We ran OFR2 on Co3Si in Cmcm and found that its net moment per formula unit is 3.02 μB.
When AlCaSbTe in P6_3mc is calculated with r2SCAN+rVV10, the total magnetic moment is 0.00 μB/formula unit.
When Al2InMn in I4/mmm is calculated with HSE06 (remark: other calculations of this phase find no net moment), the net moment is 3.83 μB/formula unit.
When Cu3Au-type GeMn3 is calculated with LAK (remark: other calculations of this phase find no net moment), the magnetic moment is 11.76 μB/formula unit.
When V3ClF5 in Cmmm is calculated with r2SCAN, the magnetic moment is 0.00 μB/formula unit.
When As2Au2CaSr in Pmma is calculated with r2SCAN+rVV10, the magnetic moment is 0.00 μB/formula unit.
We ran WC on L10 CrPt in P4/mmm and found that its total spin moment per formula unit is 0.00 μB.
When GeO4V2 in I2_12_12_1 is calculated with r2SCAN, the total magnetic moment is 0.00 μB per formula unit.
We ran r2SCAN on Al4V2Zr in I4/mmm and found that its total spin moment is 0.00 μB per formula unit.
When Al3MnRu2Ti3 in P-62m is calculated with r2SCAN, the net moment per formula unit is 0.00 μB.
We ran r2SCAN on YAlN2 in I-42d and found that its total spin moment per formula unit is 0.00 μB.
When Al10O48Si14Sr5 in P1 is calculated with r2SCAN, the net moment is 0.00 μB/formula unit.
When TiO in Pm-3m is calculated with r2SCAN+U, the total spin moment is 0.2 μB per formula unit.
When GeI3In in R3c is calculated with r2SCAN+rVV10, the magnetic moment is 0.00 μB per formula unit.
When LaAcNi2O5 in P4/mmm is calculated with r2SCAN+U+rVV10, the magnetic moment is 0.00 μB per formula unit.
We ran optB86b-vdW on Lu3Se5TeY in P1 and found that its total spin moment is 0.00 μB/formula unit.
When Li2CrH4 in Pbam is calculated with r2SCAN, the total spin moment is 3.17 μB per formula unit.
We ran r2SCAN+rVV10 on SnSr2Te4 in Ama2 and found that its net magnetic moment is 0.00 μB/formula unit.
When BaCaMn2O6 in P4/mmm is calculated with PBE (remark: not the ground state), the net moment per formula unit is 6.00 μB.
When IrMnTi2 in P4/mmm is calculated with r2SCAN, the total spin moment per formula unit is 0.00 μB.
When AsBe3GaTe3 in R3m is calculated with r2SCAN+rVV10, the total magnetic moment per formula unit is 0.00 μB.
We ran r2SCAN on HfPtRuSnTeZr in Pmm2 and found that its magnetic moment per formula unit is 0.00 μB.
When Fe5W3 in R32 is calculated with AM05 (remark: another spin order may be lower), the magnetic moment is 7.34 μB/formula unit.
We ran r2SCAN+U+rVV10 on GeO3Ti in R-3 and found that its magnetic moment is 0.00 μB/formula unit.